Compound, Space group, Method, Result
AuAlAsI, "R3m, No. 160", PBEsol+D3(BJ), volume of the conventional unit cell (hexagonal axes) 313.8 Å³; number of atoms in the cell 12
BaCa₈La₂Y₂Hf₁₆Cu₆Te₁₃, "P4/mmm, No. 123", r²SCAN, conventional cell volume (48 atoms) 1266 Å³
Ag₄SnSiS₆, "Cm, No. 8", HISS, conventional cell volume 547.5 Å³; number of formula units Z 2
Pd₂CrSe₆, "C2/m, No. 12", r2SCAN+rVV10, unit cell volume 386.8 Å³; number of formula units Z 2
Zr₃GeSi₂N₈, "Pm, No. 6", PET-OMAD-S (machine-learned potential), unit-cell volume 188.9 Å³; number of atoms in the cell 14; volume per atom 13.50 Å³
GeCO₄, "F4̄3m, No. 216", LAK, volume of the conventional unit cell (Z = 4) 365.3 Å³
Cd3HgTe4, P-43m, optB88-vdW, volume of the unit cell 294.1 Å³; number of atoms in the cell 8
ZrGa₂, "Cmmm, No. 65", r²SCAN, cell volume V 212.8 Å³; number of atoms in the cell 12; volume per atom 17.73 Å³
ZnCd4HgS6, Pm, MACE-MPA-0+D3(BJ) (machine-learned potential), volume of the conventional unit cell 292.2 Å³; number of atoms in the cell 12
FeSn8, P-62m, SG4, volume of the unit cell 215.9 Å³; number of formula units Z 1
HfSn₂S₅Se, "P3m1, No. 156", optPBE-vdW, volume of the unit cell 220.4 Å³; number of formula units Z 1; volume per atom 24.49 Å³
W₂Mo₁₃, "P1̄, No. 2", EAM (force field), volume of the conventional unit cell (15 atoms) 235.4 Å³
InNbBr₅, "Imma, No. 74", PET-MAD-S 1.6 (machine-learned potential), volume of the unit cell (28 atoms) 1065 Å³
AgGaCr2O8, P-3, r²SCAN, unit cell volume 160.9 Å³; number of formula units Z 1
ZrAg₄As₃, "Cm, No. 8", r2SCAN+rVV10, volume of the conventional unit cell (Z = 20) 3000 Å³
HfSiO4, I41md, PBE, cell volume V 251.8 Å³; number of formula units Z 4
PbCd4Se5, Imm2, PET-MAD-S 1.6 (machine-learned potential), volume of the unit cell (20 atoms) 615.4 Å³
CrO, P42/m, r2SCAN+U, conventional cell volume (16 atoms) 176.8 Å³; volume per atom 11.05 Å³
dimolybdenum carbide, "Pbcn, No. 60", r²SCAN, unit cell volume 148.9 Å³; number of atoms in the cell 12
Pd(BF4)2, C2/m, r2SCAN+rVV10, cell volume 253.4 Å³; number of atoms in the cell 22
La4Ru4Si3Ge, I4mm, r²SCAN, cell volume 522.7 Å³; number of atoms in the cell 24; volume per atom 21.78 Å³
Cu4SiAs2P6, P-1, HSE06, cell volume 448.2 Å³; number of formula units Z 2
Sr₃Ti₂SnO₉, "P3̄m1, No. 164", MACE-MPA-0 (machine-learned potential), unit-cell volume (Z = 1) 191.1 Å³; volume per atom 12.74 Å³
V₂Ru, "P3̄m1, No. 164", LDA, unit-cell volume 76.18 Å³; number of formula units Z 2; volume per atom 12.70 Å³
Ti₃SiO₈, "Immm, No. 71", PBEsol, cell volume V 233.0 Å³; number of atoms in the cell 24
In₂Au₄SbAs, "I4/mmm, No. 139", SCAN+rVV10, volume of the conventional unit cell 339.7 Å³; number of formula units Z 2
ScInP2, P4/mmm, r²SCAN, volume of the unit cell (Z = 1) 80.15 Å³; volume per atom 20.04 Å³
Sn4Si3Ge, Cm, PET-MAD-S 1.6 (machine-learned potential), cell volume V (16 atoms) 443.3 Å³
ordered YSb₀.₂P₀.₈, "Immm, No. 71", r²SCAN, unit cell volume 486.0 Å³; number of atoms in the cell 20
YPt2, Fd-3m, r²SCAN, unit-cell volume (Z = 8) 447.1 Å³
Hf₃Nb₃Ru₁₀B₄, "Amm2, No. 38", r²SCAN, unit-cell volume (40 atoms) 542.8 Å³
ordered RuAl₀.₅Ga₁.₅, "C2, No. 5", HSE06, cell volume (12 atoms) 166.3 Å³